Simulation summary

| Compound | Symmetry | Method | Result |
|---|---|---|---|
| Bi2Pd | Fm-3m | r²SCAN | formation enthalpy -0.21 eV per atom |
| Hf4Ru5Al | P4/mmm | r²SCAN | electronic density of states at the Fermi level N(EF) 0.19 per eV per atom |